Simulation summary

Cs2PdBi2 (space group Cmcm), (130) surface, ending in Cs over half a plane of Bi and Cs; r²SCAN+rVV10; surface energy per unit area 0.3 J m⁻²
ordered Hg0.5Cd0.5Te (space group Pna21, #33), (210) slab; r²SCAN+rVV10; surface energy per unit area 0.3 J m⁻²
AcAgBi2 (space group P4/nmm, #129), (101) slab; r²SCAN+rVV10; surface energy per unit area 0.8 J m⁻²
LiFeP2O7 (space group C2, #5), (132) slab; r²SCAN+U; surface energy per unit area 0.9 J m⁻²
La2PtAl (space group R3m, #160), (11-20) slab, film 13.6 angstroms in thickness; HSE12 (remark: doubtful: it includes the strain energy of another functional's geometry); surface energy per unit area 1.1 J m⁻²
Sc3Au2Cu (space group P4/mmm, #123), (110) slab, film 4.7 angstroms in thickness; r²SCAN+rVV10+SOC (remark: doubtful: it includes the strain energy of another functional's geometry); surface energy per unit area 1.4 J m⁻²
TmMo6Se8 Chevrel phase, (11-20) slab, outermost layer Se, subsurface Se and Mo; DFT-r2SCAN; surface energy per unit area 0.4 J m⁻²
Mg2CdSeS2 (space group Cmc21, #36), (310) slab; DFT-r2SCAN; surface energy per unit area 0.5 J m⁻²
UO3 (space group Pnma, #62), (010) slab; DFT-r2SCAN; surface energy per unit area 0.4 J m⁻²
ZrMn2 (space group P63/mmc, #194), (11-20) slab; DFT-r2SCAN; surface energy per unit area 2.0 J m⁻²
CuPt2O3 (space group Cccm, #66), (110) slab; r²SCAN+rVV10; surface energy per unit area 1.9 J m⁻²
Ag2GaBSe4 (space group I-4, #82), (121) slab; DFT-r2SCAN; surface energy per unit area 0.4 J m⁻²
AgTe3 (space group Im-3m, #229), (100) slab, outermost layer AgTe3, subsurface AgTe3; r²SCAN+rVV10; surface energy per unit area 0.4 J m⁻²
Fe5Ga2Al (space group I4/mmm), (116) surface; DFT-r2SCAN; surface energy per unit area 1.8 J m⁻²
rutile MnF2 (space group P42/mnm), (210) surface; r²SCAN+U; surface energy per unit area 0.7 J m⁻²
Zr4BeB7 (space group P6/mmm), (11-22) surface; DFT-r2SCAN; surface energy per unit area 3.1 J m⁻²
MgGa2GeN4 (space group I-42m, #121), (100) slab, film 9.2 angstroms in thickness; r²SCAN+SOC (remark: doubtful: it includes the strain energy of another functional's geometry); surface energy per unit area 3.3 J m⁻²
alpha-TiO (space group C2/m), (20-1) surface; DFT-PBEsol; surface energy per unit area 1.4 J m⁻²
CePt2In6Pb (space group I4/mmm, #139), (118) slab; RPBE; surface energy per unit area 0.6 J m⁻²
AlMoO3 (space group C2/c), (11-1) surface; r²SCAN+U; surface energy per unit area 1.6 J m⁻²
RbGe3As3 (space group Pnma, #62), (001) slab; r²SCAN+rVV10; surface energy per unit area 0.4 J m⁻²
MnNi4Ga3 (space group R-3m, #166), (11-20) slab; DFT-r2SCAN; surface energy per unit area 1.4 J m⁻²
HgBeTe2 (space group I-42d, #122), (110) slab, outermost layer Te, subsurface HgBe; r²SCAN+rVV10; surface energy per unit area 0.4 J m⁻²
CsBi4Se7 (space group C2/m, #12), (100) slab; DFT-r2SCAN (remark: may be polar); surface energy per unit area 0.3 J m⁻²
BeF2 (space group Cm, #8), (201) slab; r²SCAN+rVV10; surface energy per unit area 0.5 J m⁻²
La(CN2)F (space group Cmcm), (010) surface; DFT-r2SCAN; surface energy per unit area 0.7 J m⁻²
Pb3YBiSe3 (space group Pm-3m, #221), (310) slab; r²SCAN+rVV10; surface energy per unit area 0.3 J m⁻²
Mg2CuIn8 (space group P4/mmm), (100) surface; DFT-r2SCAN; surface energy per unit area 0.5 J m⁻²
Hf3Ni3Sb4 (space group I-43d, #220), (321) slab, ISPIN = 1; r²SCAN+rVV10 (remark: perhaps lowered by a distortion); surface energy per unit area 1.7 J m⁻²
C6O2N4F6 (space group P21/c), (11-1) surface; r²SCAN+rVV10; surface energy per unit area 0.1 J m⁻²
Cs2Zn3SiP4 (space group C222, #21), (010) slab; DFT-r2SCAN; surface energy per unit area 0.3 J m⁻²
PtGe2 (space group Pnnm, #58), (010) slab, outermost layer Ge, subsurface Pt; DFT-r2SCAN; surface energy per unit area 1.2 J m⁻²